Crystal, Symmetry, Case, Functional, Remark, Result
Ga2AlAsTe3, No. 8, temperature: 600 K, r2SCAN+rVV10, -, lattice thermal conductivity along the a axis 2.2 W/m·K; b-axis lattice thermal conductivity 3.9 W/m·K; phonon thermal conductivity parallel to c 2.0 W/m·K
Ba2PtAgZn, P21/m, -, r2SCAN, -, reflectivity at 450 nm 43 %; reflectivity at 550 nm 45 %; reflectivity at 633 nm 48 %; reflectivity at 650 nm 50 %
Mg5STeSe3, No. 8, -, PBEsol, -, me* 0.19 m0
LaSe2F, No. 6, -, r2SCAN+rVV10, -, stiffness matrix element C44 13.8 GPa; stiffness matrix element C55 10.0 GPa; stiffness matrix element C66 11.7 GPa; stiffness matrix element C15 4.7 GPa; stiffness matrix element C25 4.9 GPa; stiffness matrix element C35 9.7 GPa
cristobalite-type PON, No. 24, conduction-band electrons, r2SCAN+SOC, -, peak τ-scaled power factor σS²/τ at 300 K 9.4 ×10¹⁰ W/(m K² s); peak τ-scaled power factor σS²/τ at 600 K 29 ×10¹⁰ W/(m K² s); peak τ-scaled power factor σS²/τ at 900 K 51 ×10¹⁰ W/(m K² s)
HgCd2ZnO4, Pc, -, HSE06, -, calculated bandgap energy 0.73 eV
SmCr2B6, No. 71, -, r2SCAN, -, n(Sm 5d) per atom summed over filled states 2.1; occupied Sm 5d band center relative to the Fermi level -3.77 eV; n(Cr 3d) per atom summed over filled states 5.1; occupied Cr 3d band center relative to the Fermi level -2.90 eV; n(B 2p) per atom summed over filled states 2.5; occupied B 2p band center relative to the Fermi level -5.02 eV
YScIn2, Pmmm, -, r2SCAN, -, n(Y 4d) per atom summed over filled states 2.2; occupied Y 4d band center relative to the Fermi level -1.88 eV; n(Sc 3d) per atom summed over filled states 1.8; occupied Sc 3d band center relative to the Fermi level -1.48 eV; n(In 5s) per atom summed over filled states 1.1; occupied In 5s band center relative to the Fermi level -5.90 eV
Mg2Ag2Al, No. 71, -, r2SCAN, -, "absorption cross section per particle volume (C_abs/V) for a small sphere immersed in water, 400 to 700 nm 12 μm²/μm³; absorption cross section per particle volume (C_abs/V) for a small sphere immersed in water, 700 to 1350 nm 4.2 μm²/μm³"
Ca4Pd4Si3, No. 15, -, r2SCAN, -, incompressibility 79 GPa
BaSr3Mg8, No. 156, -, r2SCAN, -, n(Ba 5p) per atom summed over filled states 6.0; occupied Ba 5p band center relative to the Fermi level -14.09 eV
Ti2GaSi3, Amm2, "(010) surface, 7.1 Å film", rMS-RPBEl, -, electron work function 3.84 eV
MgZnCd5Te7, No. 8, P = 3 GPa, PBEsol, -, lowest zone-center optical phonon frequency (negative if imaginary) 20.46 cm⁻¹
TaAu, No. 221, superlattice period 1 + 1, PBEsol, -, ΔEf 0.17 eV/atom
RbLiRuO4, No. 173, -, r2SCAN, -, m*_DOS (electrons) 15 m0; effective density of states for electrons at T = 300 K 1.4e+21 cm^-3; energy offset of the next same-spin conduction band 0.03 eV; effective mass (holes) 24 m0; mh* (DOS) 20 m0; Nv at 300 K 2.3e+21 cm^-3
In2UBr4Cl2, No. 12, -, r2SCAN+U, -, m(U) 1.89 Bohr magnetons; m(Cl) -0.03 Bohr magnetons
Sr2CaIr, No. 62, -, PET-OMat-S (machine-learned potential), without LO-TO splitting, top zone-centre optical mode 204 cm⁻¹
NdVO3, No. 2, -, r2SCAN+U, -, separation of the two highest valence bands in the VBM spin channel 0.00 eV
Tl2SnAs2O6, P-3m1, -, r2SCAN+rVV10, -, me* in the ab plane 1.0 m0; electron effective mass along c 0.44 m0
Sc2TiInO6, R3, -, PBEsol, -, density of states N(E) averaged over approximately EF ± 0.2 eV 0.418 states/eV per atom; spin polarisation in the vicinity of the Fermi level 65.87 %; maximum local spin moment 0.620 Bohr magnetons
FeInPb, No. 46, -, PBEsol+DMFT, -, long-time d-shell moment in the paramagnet (maximum over sites) 1.836 Bohr magnetons; max. instantaneous d moment 2.333 Bohr magnetons; effective mass enhancement 4.457
MgIrLi2, I4/mmm, -, AM05, "doubtful: the k-mesh, or the interpolation on it, may be too coarse", density of states N(E) averaged over approximately EF ± 0.2 eV 0.479 states/eV per atom; Fermi velocity averaged over the Fermi surface 4.444 10⁵ m/s
PdTe2O5, No. 15, -, r2SCAN+rVV10, -, m*_DOS (electrons) 6.8 m0; effective density of states for electrons at T = 300 K 4.4e+20 cm^-3; energy of the next conduction band above the lowest one 0.57 eV; effective mass (holes) 3.8 m0; mh* (DOS) 6.7 m0; Nv at 300 K 4.4e+20 cm^-3
Sc6MnAl2, No. 189, -, r2SCAN, -, shear elastic modulus 34.4 GPa; Young's modulus 88.0 GPa; lateral contraction ratio ν 0.28; crystallographic density Dx 3.22 g/cm3; K 65.9 GPa; universal elastic anisotropy index 0.79